According to r²SCAN+rVV10, Cr3C2(001) [Pnma]/Al2O3(100) [C2/m] has a shortest interfacial contact distance of 2.12 angstrom and an interface dipole potential of 0.71 eV.
According to DFT (r2SCAN), Sc3AuN (Pm-3m) has a Fermi-level DOS including spin-orbit effects of 1.21 per eV per atom.
According to hybrid DFT (HSE06), S vacancy in Sr2P2S6 (P21/c) (site 4e at 0.36 0.5 0.26) has a transition level ε(+/2+) measured from the VBM of 0.31 eV, a transition level ε(+/2+) measured down from the CBM of 3.96 eV, a transition level ε(0/+) measured from the VBM of 0.70 eV and a transition level ε(0/+) measured down from the CBM of 3.58 eV.
At the DFT (r2SCAN) level, ordered Sr0.5Ca0.5HfN2 (P4mm) ((001) biaxial strain, ε = -0.8%) shows a unit-cell edge length a of 3.953 angstrom, a cell parameter along the c axis of 8.214 angstrom, a density of 6.994 g/cc, a mean nearest-neighbour (NN) spacing of 2.137 angstrom, a shortest Hf–X distance (X in the first shell) of 1.996 angstrom and a longest Hf–neighbour distance in the first coordination sphere of 2.136 angstrom.